DFT results

When MoCrC (P2_1/c, monoclinic) is calculated with r²SCAN with spin–orbit coupling, the magnetocrystalline anisotropy energy per unit volume is 0.41 MJ/m³ and the magnetic anisotropy energy (MAE) is 0.088 meV per magnetic atom.